As1 Rh1 Te1 (P2_13); DFT-r2SCAN; highest polar LO phonon frequency 264 1/cm
Ag1 Ga2 Zr2 (P4/mbm); DFT-r2SCAN; bare conduction-electron plasma energy Ep 2.74 eV; lowest principal unscreened plasma frequency 2.44 eV; lowest plasmon energy 14.59 eV; percentage of solar radiation absorbed by an opaque slab 47 %; VLT (10 nm film) 25 %; bandwidth of hyperbolic dispersion 0.00 eV